Calculated properties

r2SCAN+rVV10 gives RaBa3Ta2O9 (P-3c1) a net magnetization of 0.00 μB/atom.

r2SCAN+U gives CuNiV2O6 (P1) a calculated density of 5.39 g/cm3.